Simulation summary

## Zr2Si in P63/mmc
DFT (r2SCAN) results
cell volume V (6 atoms): 113.7 Å³

## Au7 Fe1 in Im-3m
DFT (r2SCAN) results
unit cell volume (Z = 2): 273.6 Å³

## Rb2 Se2 Zn1 in Ibam
DFT (r2SCAN) results
unit-cell volume (20 atoms): 647.1 Å³
volume per atom: 32.36 Å³

## HfZr2TiO8 in C2/m
DFT (PBEsol) results
unit-cell volume: 288.6 Å³
number of formula units Z: 2

## Al1 As3 V2 in Cm
r²SCAN+rVV10 results
unit-cell volume (12 atoms): 187.2 Å³

## ordered Mg0.5Cd0.25Hg0.25Se in Pm
DFT (r2SCAN) results
unit cell volume (8 atoms): 230.8 Å³

## Cd1 Mg1 Te3 Zn1 in R3m
SevenNet-l3i5+D3(BJ) (machine-learned potential) results
volume of the conventional unit cell (hexagonal axes, 18 atoms): 576.7 Å³

## Cd1 Hg4 La1 in P4/mmm
OFR2 results
unit cell volume (Z = 1): 145.9 Å³

## Cd1 Ga1 Ir2 in Fm-3m
hybrid DFT (HSE06) results
unit cell volume (16 atoms): 242.9 Å³

## WV3O8 in Pmmm
DFT (PBE) results
cell volume V: 125.5 Å³
number of atoms in the cell: 12
volume per atom: 10.46 Å³

## ordered Sn0.2Si0.8C in I-4m2
DFT (r2SCAN) results
unit-cell volume: 227.2 Å³
number of atoms in the cell: 20

## As3 In5 P2 in Cm
DFT (LDA) results
unit-cell volume: 532.6 Å³
number of formula units Z: 2

## Se4 Ta1 Y1 in C2/c
MACE-MPA-0 (machine-learned potential) results
volume of the unit cell: 606.4 Å³
number of formula units Z: 4

## Fe1 Nb8 in Fmmm
r²SCAN+rVV10 results
unit cell volume: 610.3 Å³
number of formula units Z: 4
volume per atom: 16.95 Å³

## S3 Se7 Sn5 in Cm
PET-OMAD-S+D3(BJ) (machine-learned potential) results
conventional cell volume: 683.5 Å³
number of formula units Z: 2

## Cs3 Li2 Rb1 Sb2 in Pm
DFT (PBEsol) results
unit-cell volume: 327.6 Å³
number of formula units Z: 1
volume per atom: 40.95 Å³